Computed values

crystal; space group; method; result
tetragonal Ce2PSe; #141; DFT-r2SCAN; unit cell volume (16 atoms) 431.5 Å³
rhombohedral PbSnTe2; #166; DFT-PBE; "unit cell volume (hexagonal axes) 410.2 Å³; number of atoms in the cell 12"
orthorhombic Ge5Si; #44; rev-vdW-DF2; unit cell volume (Z = 2) 281.4 Å³
Cu2Al3; P-3m1; r2SCAN-L; unit cell volume (5 atoms) 72.86 Å³
cubic YSc3O6; #206; DFT-r2SCAN; "unit cell volume 1010 Å³; number of atoms in the cell 80; volume per atom 12.62 Å³"
orthorhombic Ba6RhPt2; #58; DFT-r2SCAN; "unit cell volume 778.9 Å³; number of atoms in the cell 18"
orthorhombic AgFe2Se3; #62; DFT-r2SCAN; "unit cell volume 564.0 Å³; number of formula units Z 4"
trigonal Pt3Pd2Cu; #164; DFT-PBEsol; unit cell volume (Z = 1) 85.69 Å³
CuAu-ordered GaAlAs2; P-4m2; DFT-PBEsol; "unit cell volume 91.08 Å³; number of formula units Z 1; volume per atom 22.77 Å³"
Li3Ca3Nd3Mg16Zn4; R3m; DFT-r2SCAN; "unit cell volume (hexagonal axes, Z = 3) 2056 Å³; volume per atom 23.63 Å³"
hexagonal Sc3Ir2Ag3; #189; DFT-PBEsol; unit cell volume (8 atoms) 142.7 Å³
orthorhombic ordered Mg0.5Cd0.5Te; #26; DFT (LDA); unit cell volume (8 atoms) 267.0 Å³
tetragonal CsPd2As2; #139; DFT-r2SCAN; "unit cell volume 260.4 Å³; number of formula units Z 2; volume per atom 26.04 Å³"
Mg3Hg12NiSe16; Fmm2; r2SCAN+rVV10; unit cell volume (Z = 4) 3552 Å³
orthorhombic Ni2AgIr4; #44; DFT-PBEsol; unit cell volume (14 atoms) 188.8 Å³
orthorhombic CdBe4SSe4; #44; PET-MAD-S 1.6 (machine-learned potential); unit cell volume (20 atoms) 371.8 Å³
Nb2AlN; R-3m; MS-B86bl; unit cell volume (hexagonal axes, 12 atoms) 169.8 Å³
trigonal Cs17Pr18CuS36; #156; HSEsol; "unit cell volume 2212 Å³; number of atoms in the cell 72"
AlO(OH); Pmn21; r2SCAN+rVV10; unit cell volume (Z = 2) 56.00 Å³
VNiAs; Pnma; DFT-PBEsol; "unit cell volume 151.0 Å³; number of formula units Z 4"
triclinic ZnVP2O7; #2; r2SCAN+U; "unit cell volume 244.0 Å³; number of atoms in the cell 22"
tetragonal Mn6AlGe; #123; DFT-r2SCAN; "unit cell volume 111.4 Å³; number of formula units Z 1"
orthorhombic Fe3CoPtNi; #38; DFT-PBE; "unit cell volume (Z = 2) 147.3 Å³; volume per atom 12.27 Å³"
MgY2Cu; P4/mmm; LAK; "unit cell volume 100.9 Å³; number of atoms in the cell 4"